Simulation summary

- Co₃Sb₄O₆F₆ (space group R3): r2SCAN+U and HSE06 (remark: signs depend on the cell's orientation) piezoelectric strain coefficient (d11) 1.9 pC/N, piezoelectric strain coefficient (d14) -3.2 pC/N, piezoelectric strain coefficient (d15) -15.2 pC/N, piezoelectric strain coefficient (d22) 8.3 pC/N, piezoelectric strain coefficient (d31) -4.6 pC/N, piezoelectric strain coefficient (d33) 8.7 pC/N